[HSE06 with spin–orbit coupling] AgCu2VSe4 (P-42m), holes: highest power factor over relaxation time (300 K) = 13 ×10¹⁰ W/(m K² s), highest power factor over relaxation time (600 K) = 32 ×10¹⁰ W/(m K² s), highest power factor over relaxation time (900 K) = 50 ×10¹⁰ W/(m K² s)
[r²SCAN with spin–orbit coupling] Al2Ba2O5 (Imma, No. 74), electrons in the conduction band: highest power factor over relaxation time (300 K) = 2.8 ×10¹⁰ W/(m K² s), highest power factor over relaxation time (600 K) = 7.5 ×10¹⁰ W/(m K² s), highest power factor over relaxation time (900 K) = 13 ×10¹⁰ W/(m K² s)
[r²SCAN with spin–orbit coupling] BiMgO3 (Pnma, No. 62), electrons in the conduction band (remark: The undoped crystal's own electrons and holes change the coefficient by 10 μV/K or more up to 10²¹ per cm³ at 300 K, up to 10²¹ at 600 K and up to 10²¹ at 900 K, and the second set's often at heavier doping and lower temperature too. Those values, of which some even have their sign reversed, hang on the overlap, and on giving electrons and holes the same relaxation time. r2SCAN can close a real gap. HSE06 gives these bands no gap): highest power factor over relaxation time (300 K) = 8.0 ×10¹⁰ W/(m K² s), highest power factor over relaxation time (600 K) = 2.3 ×10¹⁰ W/(m K² s), highest power factor over relaxation time (900 K) = 0.20 ×10¹⁰ W/(m K² s)
[r²SCAN with spin–orbit coupling] HgSnTe4Tl2 (I-42m, No. 121), valence-band holes (remark: The undoped crystal's own electrons and holes change the coefficient by 10 μV/K or more up to 10¹⁸ per cm³ at 300 K, up to 10¹⁹ at 600 K and up to 10²⁰ at 900 K, and the second set's often at heavier doping and lower temperature too. Those values, of which some even have their sign reversed, hang on the gap, and on giving electrons and holes the same relaxation time. r2SCAN usually makes a gap too narrow. HSE06 gives these bands a gap of 0.38 eV): highest power factor over relaxation time (with a coefficient of at least 100 microvolt per K, 300 K) = 3.2 ×10¹⁰ W/(m K² s), highest power factor over relaxation time (with a coefficient of at least 100 microvolt per K, 600 K) = 7.6 ×10¹⁰ W/(m K² s), highest power factor over relaxation time (with a coefficient of at least 100 microvolt per K, 900 K) = 18 ×10¹⁰ W/(m K² s)
[r²SCAN with spin–orbit coupling] wurtz-stannite Ag2CdS4Sn, valence-band holes (remark: The undoped crystal's own electrons and holes change the coefficient by 10 μV/K or more up to 10¹⁹ per cm³ at 900 K, and the second set's often at heavier doping and lower temperature too. Those values hang on the gap, and on giving electrons and holes the same relaxation time. r2SCAN usually makes a gap too narrow. HSE06 gives these bands a gap of 1.41 eV): highest power factor over relaxation time (with a coefficient of at least 100 microvolt per K, 300 K) = 5.4 ×10¹⁰ W/(m K² s)
[HSE06 with spin–orbit coupling] barium hexafluorogermanate (BaGeF6) (R-3m, No. 166), electrons in the conduction band: highest power factor over relaxation time (300 K) = 3.1 ×10¹⁰ W/(m K² s), highest power factor over relaxation time (600 K) = 8.5 ×10¹⁰ W/(m K² s), highest power factor over relaxation time (900 K) = 15 ×10¹⁰ W/(m K² s)
[r²SCAN with spin–orbit coupling] BaTeS2 (Imm2), electrons (remark: The undoped crystal's own electrons and holes change the coefficient by 10 μV/K or more up to 10¹⁸ per cm³ at 900 K, and the second set's often at heavier doping and lower temperature too. Those values hang on the gap, and on giving electrons and holes the same relaxation time. r2SCAN usually makes a gap too narrow. HSE06 gives these bands a gap of 1.64 eV): highest power factor over relaxation time (300 K) = 8.8 ×10¹⁰ W/(m K² s), highest power factor over relaxation time (600 K) = 26 ×10¹⁰ W/(m K² s), highest power factor over relaxation time (900 K) = 41 ×10¹⁰ W/(m K² s)
[HSE06 with spin–orbit coupling] H5MgRb3 (I4/mcm, No. 140), electrons in the conduction band: highest power factor over relaxation time (300 K) = 13 ×10¹⁰ W/(m K² s), highest power factor over relaxation time (600 K) = 35 ×10¹⁰ W/(m K² s), highest power factor over relaxation time (900 K) = 58 ×10¹⁰ W/(m K² s)
[r²SCAN with spin–orbit coupling] gallium(III) telluride (Ga2Te3) (Cc, No. 9), valence-band holes (remark: The undoped crystal's own electrons and holes change the coefficient by 10 μV/K or more up to 10¹⁸ per cm³ at 900 K, and the second set's often at heavier doping and lower temperature too. Those values hang on the gap, and on giving electrons and holes the same relaxation time. r2SCAN usually makes a gap too narrow. HSE06 gives these bands a gap of 1.15 eV): highest power factor over relaxation time (300 K) = 4.2 ×10¹⁰ W/(m K² s), highest power factor over relaxation time (600 K) = 14 ×10¹⁰ W/(m K² s), highest power factor over relaxation time (900 K) = 24 ×10¹⁰ W/(m K² s)
[r²SCAN with spin–orbit coupling] BiCuO2 (C2/m, No. 12), valence-band holes (remark: The undoped crystal's own electrons and holes change the coefficient by 10 μV/K or more up to 10¹⁹ per cm³ at 900 K, and the second set's often at heavier doping and lower temperature too. Those values, of which some even have their sign reversed, hang on the gap, and on giving electrons and holes the same relaxation time. r2SCAN usually makes a gap too narrow. HSE06 gives these bands a gap of 1.86 eV): highest power factor over relaxation time (300 K) = 17 ×10¹⁰ W/(m K² s), highest power factor over relaxation time (600 K) = 25 ×10¹⁰ W/(m K² s), highest power factor over relaxation time (900 K) = 30 ×10¹⁰ W/(m K² s)
[HSE06 with spin–orbit coupling] F6PtZn (R-3, No. 148), electrons in the conduction band: highest power factor over relaxation time (300 K) = 19 ×10¹⁰ W/(m K² s), highest power factor over relaxation time (600 K) = 35 ×10¹⁰ W/(m K² s), highest power factor over relaxation time (900 K) = 41 ×10¹⁰ W/(m K² s)
[HSE06 with spin–orbit coupling] barium orthothiophosphate (Ba3P2S8) (P-3m1, No. 164), valence-band holes: highest power factor over relaxation time (300 K) = 5.8 ×10¹⁰ W/(m K² s), highest power factor over relaxation time (600 K) = 15 ×10¹⁰ W/(m K² s), highest power factor over relaxation time (900 K) = 26 ×10¹⁰ W/(m K² s)
[r²SCAN with spin–orbit coupling] Ga4O7Sr (Pmn21, No. 31), electrons in the conduction band: highest power factor over relaxation time (300 K) = 2.5 ×10¹⁰ W/(m K² s), highest power factor over relaxation time (600 K) = 6.9 ×10¹⁰ W/(m K² s), highest power factor over relaxation time (900 K) = 13 ×10¹⁰ W/(m K² s)
[r²SCAN with spin–orbit coupling] Ca5S6Sr (C2/m, No. 12), electrons in the conduction band: highest power factor over relaxation time (300 K) = 11 ×10¹⁰ W/(m K² s), highest power factor over relaxation time (600 K) = 30 ×10¹⁰ W/(m K² s), highest power factor over relaxation time (900 K) = 50 ×10¹⁰ W/(m K² s)
[HSE06 with spin–orbit coupling] B2F2O3Sn (P31m, No. 157), valence-band holes: highest power factor over relaxation time (300 K) = 15 ×10¹⁰ W/(m K² s), highest power factor over relaxation time (600 K) = 38 ×10¹⁰ W/(m K² s), highest power factor over relaxation time (900 K) = 51 ×10¹⁰ W/(m K² s)
[r²SCAN with spin–orbit coupling] calcium pyrotantalate (Ca2Ta2O7) (C2/m, No. 12), electrons in the conduction band: highest power factor over relaxation time (300 K) = 13 ×10¹⁰ W/(m K² s), highest power factor over relaxation time (600 K) = 11 ×10¹⁰ W/(m K² s), highest power factor over relaxation time (900 K) = 8.9 ×10¹⁰ W/(m K² s)